Computed values

formula & symmetry & theory & result \\
\hline
Al$_{5}$CoCu$_{2}$Ni$_{2}$ & P4mm & PBEsol+DMFT & Sommerfeld parameter γ 15.46 mJ/(mol K²) \\
CoSn2 & Fm-3m & PBEsol+DMFT & Sommerfeld parameter γ 4.839 mJ/(mol K²) \\
CuPt$_{9}$Zr$_{2}$ & P4/mmm & r2SCAN & E_above_hull 5 meV/atom; E$_{coh}$ per atom 6.33 eV atom⁻¹; total density of states (TDOS) at E$_{F}$ 0.75 per eV per atom; Sommerfeld constant without mass enhancement 21.1 mJ/(mol K²); mass per unit volume 17.69 g/cm^3; formation energy per atom including spin-orbit coupling -0.765 eV atom⁻¹ \\
Ge$_{4}$Ni$_{6}$Tb & P$\bar{6}$m2 & r²SCAN, harmonic & edge wavenumber ratio ν$_{high}$/ν$_{low}$ for the first gap in the r2SCAN lattice vibration spectrum (1 in the absence of a gap) 1; E$_{ZPE}$ (r2SCAN) 33.2 meV/atom; DFT (r2SCAN) vibrational entropy at T = 298 K 345 J/(mol K) \\
AlAsBiGa & P3m1 & r2SCAN & S_298.15 142.56 J/(mol K) \\
AlBa$_{2}$Ge$_{3}$Mg$_{4}$ & P$\bar{4}$m2 & r2SCAN & E_above_hull 63 meV/atom; E$_{coh}$ per atom 3.06 eV atom⁻¹; total density of states (TDOS) at E$_{F}$ 0.34 per eV per atom; Sommerfeld constant without mass enhancement 8.0 mJ/(mol K²); mass per unit volume 4.08 g/cm^3 \\
Y4ScAg5 & P4/mmm & r2SCAN & E_above_hull 6 meV/atom; E$_{coh}$ per atom 3.79 eV atom⁻¹; total density of states (TDOS) at E$_{F}$ 0.59 per eV per atom; Sommerfeld constant without mass enhancement 13.8 mJ/(mol K²); mass per unit volume 6.78 g/cm^3 \\
NaSbF4 & P21/c & r²SCAN+rVV10 & vibrational entropy at 50 K 23.4 J/(mol K); vibrational entropy at 100 K 60.0 J/(mol K); vibrational entropy at 200 K 125.4 J/(mol K); vibrational entropy at 298 K 174.6 J/(mol K); vibrational entropy at 600 K 271.2 J/(mol K); vibrational entropy at 1000 K 346.2 J/(mol K) \\
La$_{2}$Ni$_{3}$P$_{4}$ & P$\bar{4}$m2 & PBEsol+DMFT & Sommerfeld parameter γ 9.180 mJ/(mol K²) \\
Mo$_{3}$V$_{8}$ & C2/m & r2SCAN & E_above_hull 6 meV/atom; E$_{coh}$ per atom 5.02 eV atom⁻¹; total density of states (TDOS) at E$_{F}$ 1.16 per eV per atom; Sommerfeld constant without mass enhancement 30.1 mJ/(mol K²); mass per unit volume 7.58 g/cm^3 \\
AlLu & Pbcm & r2SCAN & E_above_hull 0.0 meV/atom; E$_{coh}$ per atom 4.41 eV atom⁻¹; total density of states (TDOS) at E$_{F}$ 0.71 per eV per atom; Sommerfeld constant without mass enhancement 3.32 mJ/(mol K²); mass per unit volume 7.70 g/cm^3 \\
Ga$_{5}$Ni$_{2}$Sc$_{4}$ & P2/m & r2SCAN & E_above_hull 109 meV/atom; E$_{coh}$ per atom 4.19 eV atom⁻¹; total density of states (TDOS) at E$_{F}$ 0.53 per eV per atom; Sommerfeld constant without mass enhancement 13.6 mJ/(mol K²); mass per unit volume 5.70 g/cm^3 \\